Simulation summary

Q: What does r2SCAN+rVV10 give for orthorhombic AlGaN2(100) [wurtzite (11-20)] on top of cubic MgS(100)?
A: The work of separation is 2.42 J/m², the shortest distance across is 2.08 Å and the interface dipole is 0.668 eV.

Q: What does r2SCAN+rVV10 give for TiO2(112) (I41/amd) on top of rock-salt HoN(100)?
A: The work of separation is 0.74 J/m², the shortest distance across is 2.37 Å and the interface dipole is 1.50 eV.

Task: estimate the r2SCAN+rVV10 result for the NaCl(001)–Au(111) interface (remark: this method failed a lab check: a work of adhesion's change between two substrates).
Answer: work of separation 0.400 J/m², work of adhesion (at most twice the metal's surface energy) 0.401 J/m² and contact angle 132 degrees

Task: estimate the r2SCAN+rVV10 result for Fm-3m Cu(110) on C2/m MgMoO4(010) (remark: this method failed a lab check: work of separation).
Answer: work of separation 0.467 J/m²

Task: estimate the r2SCAN+rVV10 result for orthorhombic MoP2(021) on top of monoclinic ZnSiO3(110) (remark: this method failed a lab check: work of separation).
Answer: work of separation 1.20 J/m²

Task: estimate the r2SCAN+rVV10 result for tetragonal Y2BiO2(001) on top of monoclinic HfSe3(001) (remark: this method failed a lab check: work of separation).
Answer: work of separation 2.44 J/m²

Q: What does r2SCAN+rVV10 give for Fm-3m HfC(100) on P63/mmc Zn(0001)?
A: The work of separation is 1.75 J/m², the shortest distance across is 2.04 Å and the contact potential is 0.0101 eV.

Task: estimate the r2SCAN+rVV10 result for cubic RbCl(100) on top of rhombohedral GaF3(10-11), fit 2.
Answer: work of separation 0.538 J/m², shortest distance across 2.20 Å and interface dipole -1.66 eV